{"compound": "Ni3Sn2O2", "space_group": "R-3m", "method": "r²SCAN", "mean density of states in a window of roughly ±0.2 eV centred on E_F [states/eV per atom]": 0.370}
{"compound": "tetragonal CaCuO2", "space_group": "P4/mmm, #123", "system": "under 5 GPa pressure", "method": "PBE", "mean density of states in a window of roughly ±0.2 eV centred on E_F [states/eV per atom]": 0.172, "average band velocity magnitude at E_F [10⁵ m/s]": 6.759}
{"compound": "rhombohedral Li3Ga2", "space_group": "R-3m, #166", "system": "+3.6% [0001]/[11-20] shear strain", "method": "RPBE+SOC", "mean density of states in a window of roughly ±0.2 eV centred on E_F [states/eV per atom]": 0.181}
{"compound": "tetragonal NbRuRhAl", "space_group": "P4mm, #99", "method": "r²SCAN", "mean density of states in a window of roughly ±0.2 eV centred on E_F [states/eV per atom]": 0.602, "average band velocity magnitude at E_F [10⁵ m/s]": 4.303}